formula; symmetry; system; method; remark; result; measured
BaTiAsPS₈; P3; -; optB88-vdW; doubtful: it includes the strain energy of another functional's geometry; energy of mixing from BaTiP2S8 and BaTiAs2S8 in the P-3 structure 1.586 meV/atom; -
LaAl4Cm3O12; R32; -; r²SCAN; -; computed band gap 3.96 eV; -
intermetallic IrPt₂; P-3m1; -; r²SCAN; -; "elastic constant C13 219.5 GPa; elastic constant C33 490.9 GPa; elastic constant C44 117.3 GPa; Poisson's ratio (Hill average) 0.344; longitudinal speed of sound in a polycrystal 4.555 km/s; transverse speed of sound in a polycrystal 2.222 km/s"; -
intermetallic Ni₃Pt; Imm2; -; r²SCAN; -; computed band gap 0.00 eV; -
intermetallic Mg₆Ga₅Sn; Immm; -; r²SCAN; -; "interband ε2 (0.5 eV) 22; interband ε2 (0.75 eV) 7.5; interband ε2 (1 eV) 48; interband ε2 (1.25 eV) 20; interband ε2 (1.5 eV) 9.5; interband ε2 (2 eV) 23"; -
Y₆CSe₃S₂; C2/m; -; r²SCAN; -; "interband ε2 (0.5 eV) 40; interband ε2 (0.75 eV) 15; interband ε2 (1 eV) 11; interband ε2 (1.25 eV) 8.0; interband ε2 (1.5 eV) 9.9; interband ε2 (2 eV) 3.6"; -
K₂ScSi₄O₁₀F; I4/m; -; r²SCAN; -; "electron Frohlich coupling 2.80; electron polaron binding 189 meV; electron polaron mass 0.95 m_e; hole Frohlich coupling 7.60; mean longitudinal polar phonon 65 meV"; -
mercury chloride HgCl₂; Pnma; -; MACE-MPA-0 (a learned potential that was trained on PBE), at its own relaxed structure and not DFT's; -; formation energy -0.60 eV per atom; formation enthalpy = -224.3 kJ/mol (298.15 K)
VO2; Imm2; -; HSE06; -; "sizes of the largest moments within atomic spheres (V) 1.25 μB; sizes of the largest moments within atomic spheres (O) 0.16 μB"; -
sellaite (MgF₂); -; -; BEEF-vdW; -; bulk modulus 89 GPa; bulk modulus = 101.9 GPa (adiabatic)
intermetallic TiFe₂Ir; F-43m; recoil-free γ-ray resonance absorption by iridium-193; r²SCAN; -; "isomer shift against Ir metal (Ir) 1.66 mm/s; quadrupole splitting (Ir) 0.00 mm/s"; -
intermetallic Y₂Rh₃ZnGa₄; P-4m2; -; r²SCAN; -; "colour CIELAB (L*) 78; colour CIELAB (a*) 6; colour CIELAB (b*) 0.00; colour CIELAB (C*) 6"; -
AlB₂P₃; P3m1; keeping the AlB₂As₃ lattice; GGA-PBEsol; -; lowest optical phonon at the zone centre (negative if imaginary) 126.3 cm⁻¹; -
C12H12Br6N6Re; P-1; -; r²SCAN+rVV10; -; sizes of spin moments (with spin-orbit coupling, Re) 1.92 μB; -
amorphous Hf85Si15 oxynitride with 22% N; -; -; r²SCAN+rVV10; a learned potential made the glass; "harmonic heat capacity (500 K) 0.333 J/(g K); harmonic heat capacity (600 K) 0.346 J/(g K)"; -
RhPtBi2; Pm; -; r²SCAN; -; "mean Bader charge (Rh) -0.40 e; mean Bader charge (Pt) -0.77 e; mean Bader charge (Bi) 0.59 e"; -
yttrium copper sulfide YCuS₂; R-3m; -; r²SCAN+rVV10; -; "electron density of states mass 3.3 m_e; effective density of conduction states at 300 K 1.5e+20 per cm³; distance to the next conduction band 1.64 eV; hole mass 0.74 m_e; hole density of states mass 1.2 m_e; effective density of valence states at 300 K 3.3e+19 per cm³"; -
intermetallic Ca₂Cu₅Ga₅; Pmmm; -; r²SCAN; -; "states at the Fermi level per eV per atom of its element (Ca 3d) 0.43; states at the Fermi level per eV per atom of its element (Cu 3d) 0.093; states at the Fermi level per eV per atom of its element (Ga 4s) 0.056; states at the Fermi level per eV per atom of its element (Ga 4p) 0.31"; -
Tl2ZrF6; P-3m1; at 2.5 GPa; HSE06; -; computed band gap 5.92 eV; -
Rb₂HCl; R-3m; -; r²SCAN + SOC; -; "valence spin splitting 0.00 meV; valence spin splitting coefficient α 0.00 eV Å; conduction spin splitting 0.00 meV; conduction spin splitting coefficient α 0.00 eV Å"; -
Nd(HF)(BF₄)₂F; P2₁/m; -; r²SCAN; -; highest polar longitudinal frequency 3339 cm-1; -
intermetallic Fe₅Co₄; I4/mmm; -; r²SCAN; -; "mean Bader basin volume (Fe) 11.2 Å³; mean Bader basin volume (Co) 11.7 Å³"; -
lanthanum silver selenide LaAg₃Se₃; R-3; -; r²SCAN+rVV10 shifted to the HSE06 gap; -; "computed onset above band gap 0.07 eV; onset of direct absorption at 10 per μm 2.96 eV; direct absorption at 589 nm 2.0 per μm; efficiency of an ideal solar cell 0.5 μm thick by direct absorption 23.3 %"; -
Nb₃S₄ (10-10)/cubic CuI (110) stack; -; -; r²SCAN+rVV10; this method failed a lab check: work of separation; work of separation 0.885 J/m²; -
MgSiAs₂ (110)/Sr₂Ge (001) stack; -; -; r²SCAN+rVV10; -; "work of separation 1.20 J/m²; shortest distance across 2.50 Å; interface dipole 2.02 eV"; -
Ti₂AlC (0001) on K₂PtS₂ (011); -; -; r²SCAN+rVV10 with HSE06 band edges; this method failed a lab check: a barrier's change between two metals on one substrate; "electron barrier 0.31 eV; hole barrier 2.09 eV"; -
NbV₃C₂As₂; P3m1; -; r²SCAN; -; "wavelength (dip in reflectance) 410 nm; reflectance (dip in reflectance) 41 %"; -
intermetallic La₂AgGa; P4/mmm; -; r²SCAN; -; "electrons per atom (filled shells, La 5d) 2.2; band centre from the Fermi level (filled shells, La 5d) -1.79 eV; electrons per atom (filled shells, La 4f) 0.2; band centre from the Fermi level (filled shells, La 4f) -1.24 eV; electrons per atom (filled shells, Ag 4d) 9.7; band centre from the Fermi level (filled shells, Ag 4d) -5.00 eV"; -
NdSe2; P21/c; -; r²SCAN+rVV10; -; distance to the next valence band 0.00 eV; -
yttrium indium selenide YInSe₃; R3m; -; r²SCAN+rVV10; -; "shear modulus 16.1 GPa; Young's modulus 42.0 GPa; Poisson ratio 0.31; density 5.06 g/cm³; hydrostatic bulk modulus 34.5 GPa; universal anisotropy index 0.98"; -
intermetallic V₄WRu₅; P4/mmm; -; r²SCAN; -; "interband ε2 (3 eV) 35; interband ε2 (5 eV) 13"; -
KVH₂Cl₈; P-1; -; r²SCAN+rVV10; -; electron effective mass 5.80 electron masses; -